Bi2 O6 Te1 in Cmce, pressure: 3 GPa by r2SCAN => electron effective mass m* 0.49 mₑ
F6 Ir1 Li1 Na1 in P-31c by r2SCAN => electron effective mass m* 17.00 mₑ
Rb2Na3CuAs2 in P63/mmc by r²SCAN+rVV10 => electron effective mass m* 0.25 mₑ
BiGaSe3 in P21/m by r²SCAN+rVV10 => electron effective mass m* 0.28 mₑ
Cu1 F8 K3 Li2 in P-3m1 by r2SCAN => electron effective mass m* 22.00 mₑ
F2 S1 Sc2 Se1 in P4mm, 1:1 superlattice by LDA => electron effective mass m* 0.49 mₑ
Bi2 F8 Ni1 in C2/m by r²SCAN+U+rVV10 => electron effective mass m* 26.00 mₑ
Ba1 Mn1 Se3 Sr1 in Cmcm by r²SCAN+rVV10 => electron effective mass m* 0.59 mₑ
Na2Ta2Se3S in P3m1, -2% biaxial strain in the (0001) plane by r2SCAN => electron effective mass m* 0.46 mₑ
F3 Fr1 Hg1 in Pm-3m by r2SCAN => electron effective mass m* 0.33 mₑ
Cu1 O2 Pd1 in Pmna by r2SCAN => electron effective mass m* 2.20 mₑ
Cd2 Ge1 Te4 in I-4 by vdW-DF3-opt2 => electron effective mass m* 0.06 mₑ
K3Sr(PO4)2 in C2/m by r2SCAN => electron effective mass m* 32.00 mₑ
Al3 As4 In2 Sb1 in R3m by PBEsol => electron effective mass m* 0.04 mₑ
Br4 Na1 Pd1 in P21/c by r²SCAN+rVV10 => electron effective mass m* 7.30 mₑ
I1 O6 Sr2 Tl1 in R3 by r2SCAN => electron effective mass m* 1.10 mₑ